DFT results

Q: What does GGA-PBEsol give for cesium lead bromide (CsPbBr3) (space group Cmcm, no. 63) (+3.6% biaxial strain in the (010) plane)?
A: The lowest zone-center optical phonon frequency (negative if imaginary) is 24.31 cm⁻¹, the mean high-frequency relative permittivity is 4.367 and the zero-frequency electronic refractive index (directional average) is 2.090.